Simulation summary

- Y2Sc2In2O (space group I4/mmm): r2SCAN meta-GGA nearest-neighbour bond length d(Sc–O) 2.21 Å, nearest-neighbour bond length d(Y–O) 2.62 Å, nearest-neighbour bond length d(Sc–In) 3.07 Å
- WO2 (space group Fm-3m), (110) surface, 6.9 Å film: r2SCAN+rVV10 workfunction 4.2 eV; vs expt.: WO2 (P21/c): work function 4.95 eV